{"formula": "amorphous lanthanum zirconium oxide (Zr/(La+Zr) = 0.42)", "xc": "r²SCAN+rVV10", "remark": "a learned potential made the glass; this method failed its lab check; its conductivities tend to be low", "Allen-Feldman thermal conductivity at 100 K [W m-1 K-1]": 0.421, "Allen-Feldman thermal conductivity at 150 K [W m-1 K-1]": 0.565, "Allen-Feldman thermal conductivity at 200 K [W m-1 K-1]": 0.662, "Allen-Feldman thermal conductivity at 250 K [W m-1 K-1]": 0.727, "Allen-Feldman thermal conductivity at 400 K [W m-1 K-1]": 0.822, "Allen-Feldman thermal conductivity at 500 K [W m-1 K-1]": 0.850}
{"formula": "spinel ZnRh2O4", "case": "Zn_i center", "xc": "r²SCAN with HSE06 band edges", "charge-state transition level (1−/2−) referenced to the VBM [eV]": 2.85}